Simulation summary

[r2SCAN meta-GGA] Ag on AlSb(110): interface energy = 0.69 J/m²
[TM] BiIn3Au2Pd10 [Pmmm] (remark: doubtful: it includes the strain energy of another functional's geometry): formation energy = -0.4 eV/atom